First-principles data

PtRu₂Sc₃ [#123] by SevenNet-0 (machine-learned potential) → conventional cell volume (Z = 1) 102.1 Å³
Ta₂SrBa₃Se₉ [#164] by vdW-DF → conventional cell volume (15 atoms) 486.2 Å³
Pt₂ScSi [#63] by PET-OMAD-S (machine-learned potential) → conventional cell volume (Z = 4) 249.7 Å³
AlGaIn₂Se₄ [#5] by r2SCAN → conventional cell volume 448.9 Å³, number of formula units Z 2
Pt3Si [C2/m] by r2SCAN → conventional cell volume (Z = 4) 238.2 Å³, volume per atom 14.89 Å³
Ca2RhCuSn4 [Amm2] by r2SCAN → conventional cell volume 361.4 Å³, number of atoms in the cell 16, volume per atom 22.59 Å³
RuTiS₃ [#7] by r2SCAN+rVV10 → conventional cell volume 334.2 Å³, number of formula units Z 4
LaCs₃H₆ [#225] by HSE06 → conventional cell volume (40 atoms) 1148 Å³
ordered SrMg₀.₈Zn₀.₂ [#123] by r2SCAN → conventional cell volume (10 atoms) 352.8 Å³
skutterudite cobalt triarsenide [#204] by HSE06 → conventional cell volume 545.0 Å³, number of formula units Z 8, volume per atom 17.03 Å³
Sr₄PBiS [#107] by r2SCAN → conventional cell volume 496.4 Å³, number of atoms in the cell 14
TiAmBa₂O₆ [#123] by r2SCAN → conventional cell volume (Z = 1) 147.7 Å³, volume per atom 14.77 Å³
Sc₂TeS [#194] by HSE06 → conventional cell volume 165.8 Å³, number of formula units Z 2
CaSr₂O₃ [#164] by r2SCAN → conventional cell volume (6 atoms) 96.05 Å³
ordered Mg₀.₅Zn₀.₅Te₀.₇₅Se₀.₂₅ [#160] by MACE-MPA-0 (machine-learned potential) → conventional cell volume (hexagonal axes) 735.6 Å³, number of atoms in the cell 24
Li2GeSe3 [Cmc21] by r2SCAN → conventional cell volume (Z = 4) 568.3 Å³
CuWHf [#129] by r2SCAN → conventional cell volume 97.18 Å³, number of formula units Z 2
Ir₄YCa [#216] by r2SCAN → conventional cell volume 427.2 Å³, number of formula units Z 4
LaZn3Si2 [P6/mmm] by PET-OMat-S (machine-learned potential) → conventional cell volume (Z = 1) 111.5 Å³
Ni₂NbSi₂ [#139] by r2SCAN → conventional cell volume (Z = 2) 127.6 Å³, volume per atom 12.76 Å³
ordered Mg₀.₈Cd₀.₂S [#82] by r2SCAN+rVV10 → conventional cell volume 457.8 Å³, number of atoms in the cell 20
triclinic rubidium niobate by r2SCAN → conventional cell volume (20 atoms) 349.4 Å³
PtLu [#63] by r2SCAN → conventional cell volume 166.1 Å³, number of formula units Z 4
NiFe₂Mn [#166] by HSE03 → conventional cell volume (hexagonal axes, Z = 3) 158.3 Å³